| formula | space group | method | result |
|---|---|---|---|
| rhombohedral Ca4N2HBr | R-3m | SCAN | unit cell volume (hexagonal axes) 434.5 Å³; number of formula units Z 3; volume per atom 18.10 Å³ |
| tetragonal V5BaO8 | P4/m | r²SCAN | volume of the unit cell (14 atoms) 149.5 Å³; volume per atom 10.68 Å³ |
| monoclinic Zr2Hf3 | C2/m | PET-OMat-S (machine-learned potential) | conventional cell volume 455.8 Å³; number of formula units Z 4 |
| triclinic GaVO5H2 | P-1 | r2SCAN+rVV10 | unit cell volume 191.5 Å³; number of formula units Z 2 |
| orthorhombic B3ON2F | Pnma | r2SCAN+rVV10 | unit-cell volume 273.0 Å³; number of formula units Z 4 |
| Ti4Be5Si3 | Pm | r²SCAN | volume of the conventional unit cell (Z = 1) 144.1 Å³; volume per atom 12.01 Å³ |
| monoclinic ReW2TaS8 | Cm | r2SCAN+D3(BJ) | unit cell volume (Z = 2) 431.6 Å³ |
| Mg2ZrTiIr2Zn2 | P-4m2 | rev-vdW-DF2 | unit cell volume 128.1 Å³; number of formula units Z 1 |